Computed values

Within DFT (r2SCAN), GdBi4O8 (space group Cm) (remark: the magnetic order is undecided) is found to have a net moment of 0.0 μB/atom.

MnGe (space group P2_13) was studied in DFT (r2SCAN), where its net moment equals 0.0 μB/atom. In the lab, it shows a saturation moment per atom of 0.95 μB (B20, in a saturating field, 5 K, approximate; field-induced technical saturation above about 13 T, helimagnet, magnetization curves).

Within DFT (r2SCAN), Ca3Al2P4 (space group C2/c) is found to have a net moment of 0.0 μB/atom.

Within DFT (r2SCAN), La2NiScS5 (space group Cmc21) is found to have a net moment of 0.0 μB/atom.

Within r²SCAN+U, NiB2S4O16 (space group C2/c) is found to have a net moment of 0.1 μB/atom.

Within PBE0, A15 Nb3Sn (space group Pm-3n) is found to have a net moment of 0.0 μB/atom.

C10H8MnO6 (space group C2/c) was studied in r²SCAN+rVV10, where its net moment equals 0.0 μB/atom.

Within rVV10, Fe2Sb3 (space group R-3c) ((0001) in-plane biaxial strain of +1.5%) is found to have a net moment of 0.3 μB/atom.